First-principles data

With PBEsol, we obtain for Ba2AgAuO4 [C2/m] a volume of the unit cell of 279.8 Å³, a number of atoms in the cell of 16 and a volume per atom of 17.49 Å³.
With r²SCAN+SOC, we obtain for rock-salt lead selenide [Fm-3m] a unit cell volume of 234.3 Å³ and a number of formula units Z of 4.
Calculations on SiB6S4 [P-3m1] with r²SCAN yield a volume of the unit cell of 345.6 Å³ and a number of formula units Z of 2.
With LDA, we obtain for ZrPtS3Te [P3m1] a conventional cell volume of 128.0 Å³ and a number of formula units Z of 1.
With optB86b-vdW, we obtain for Ba2N (dibarium nitride) [P63mc] a unit cell volume of 202.6 Å³, a number of atoms in the cell of 6 and a volume per atom of 33.77 Å³.
With r²SCAN, we obtain for In4GaAs2P3 [R3m] a unit cell volume (hexagonal axes) of 771.4 Å³ and a number of formula units Z of 3.
Calculations on Y2SnC [P63/mmc] with SevenNet-l3i5 (machine-learned potential) yield a unit cell volume of 178.0 Å³ and a number of atoms in the cell of 8.
Calculations on PdAuZn6 [C2/m] with r²SCAN yield a unit-cell volume of 234.2 Å³, a number of formula units Z of 2 and a volume per atom of 14.64 Å³.